Within r2SCAN, Y2O2S (I4/mmm, no. 139) is found to have a unit-cell volume of 168.4 Å³ and a number of atoms in the cell of 10.
Within PBEsol, Y3MoS6 (R-3) (remark: not the ground state) is found to have a unit-cell volume (hexagonal axes) of 1279 Å³, a number of formula units Z of 6 and a volume per atom of 21.31 Å³.
Bi2BaTe4 (R-3m, no. 166) was studied in LDA, where its unit-cell volume (hexagonal axes, 21 atoms) equals 740.3 Å³.
Sr2FeNbO6 (C2/m) was studied in SevenNet-0 (machine-learned potential) (remark: not the ground state), where its unit-cell volume (Z = 2) equals 259.2 Å³.
Within MACE-MPA-0 (machine-learned potential), Ca2IrH5 (I4mm) is found to have a unit-cell volume (16 atoms) of 188.3 Å³.
Within LDA, ordered In0.25Ga0.25Al0.5Sb (Cm, no. 8) is found to have a unit-cell volume (16 atoms) of 471.8 Å³ and a volume per atom of 29.49 Å³.
NbSe3 (P2_1/m, no. 11) was studied in r²SCAN+rVV10, where its unit-cell volume (8 atoms) equals 170.9 Å³ and its volume per atom equals 21.36 Å³.
Within PET-OMat-S (machine-learned potential), LaSF (P6_3/mmc, no. 194) is found to have a unit-cell volume (6 atoms) of 118.6 Å³.